First-principles data

## YPt2 [Fd-3m]
DFT-r2SCAN results
density: 14.15 g/cm³
energy above competing phases: 51 meV/atom
states at Fermi level: 0.46 per eV per atom

## CaTa2S4 [Imm2]
DFT-r2SCAN results
density: 6.32 g/cm³

## CoKCs2H6 [#225]
DFT-r2SCAN results
density: 3.79 g/cm³
energy above competing phases: 6 meV/atom
cohesive energy: 2.37 eV/atom

## KI5O13 [C2]
DFT-PBEsol results
density: 4.66 g/cm³

## NbTaN3 [#62]
DFT-r2SCAN results
density: 10.51 g/cm³
energy above competing phases: 65 meV/atom
cohesive energy: 6.93 eV/atom
states at Fermi level: 0.25 per eV per atom

## ZnAuLi [#156]
DFT-r2SCAN results
density: 10.01 g/cm³
energy above competing phases: 18 meV/atom
cohesive energy: 2.57 eV/atom
states at Fermi level: 0.27 per eV per atom

## ScYS2 [#166]
DFT-r2SCAN results
density: 4.24 g/cm³
energy above competing phases: 13 meV/atom
cohesive energy: 5.69 eV/atom
states at Fermi level: 0.49 per eV per atom

## AuCe4N4Br3 [#99]
DFT-r2SCAN results
density: 7.18 g/cm³
cohesive energy: 5.27 eV/atom